r²SCAN gives MgTiCu2 [#123] a conventional cell volume (Z = 1) of 59.44 Å³ and a volume per atom of 14.86 Å³. PBE predicts that MnNbO4 [Cmmm] (remark: not the ground state) has a volume of the unit cell of 139.1 Å³ and a number of atoms in the cell of 12. vdW-DF3-opt2 gives Ba2Sr2AsBiO [#44] a unit cell volume of 452.9 Å³, a number of atoms in the cell of 14 and a volume per atom of 32.35 Å³. PBE+D3(BJ) gives Nb2W2S7Se [#6] a unit cell volume of 219.3 Å³ and a number of formula units Z of 1. MACE-MPA-0 (machine-learned potential) gives LaTaO4 [#36] a unit cell volume (24 atoms) of 337.7 Å³. r2SCAN+D3(BJ)-ATM gives Mg2S3O [#4] a conventional cell volume (12 atoms) of 194.2 Å³ and a volume per atom of 16.18 Å³. r²SCAN predicts that ScGa3O3 [C2/m] has a unit-cell volume (Z = 20) of 1992 Å³. PET-MAD-S 1.6 (machine-learned potential) gives ordered Ba0.5Sr0.5Te [#160] a unit cell volume (hexagonal axes, 12 atoms) of 487.5 Å³. r²SCAN gives InSn [#123] a unit-cell volume of 54.12 Å³ and a number of formula units Z of 1. HISS gives Ni3In2Bi [#191] a unit cell volume (Z = 1) of 103.5 Å³. r²SCAN predicts that Cd3Be2Se2Te3 [R3m] has a unit-cell volume (hexagonal axes, Z = 3) of 829.7 Å³. rev-vdW-DF2 predicts that RhPt2Zn [#119] has a unit cell volume (8 atoms) of 116.6 Å³.